DFT results

Q: What does DFT-HSE06 give for a neutral vacancy on the chlorine sublattice in fluorite-type SrCl2 (q=0, unpaired electrons: 1) (remark: this method missed its lab check)?
A: The formation energy E_f for μ = ½E(isolated Cl2) is 4.61 eV.

Q: What does DFT-HSE06 give for oxygen on the nitrogen site in melt-quenched amorphous Si40N40O20 (site-averaged, electron reservoir at the VBM and atomic reservoirs of O2 and N2 molecules) (remark: this method failed its lab check in oxides; a learned potential made the glass; a lower structure may be missing)?
A: The E_form for charge state +1 is -3.64 eV and the E_form for charge state 0 is -0.65 eV.

Task: estimate the RPA+ on r2SCAN's orbitals result for a neutral vacancy on the chlorine sublattice in rock-salt LiCl (q=0, unpaired electrons: 1) (remark: this method missed its lab check).
Answer: formation energy E_f for μ = ½E(isolated Cl2) 5.18 eV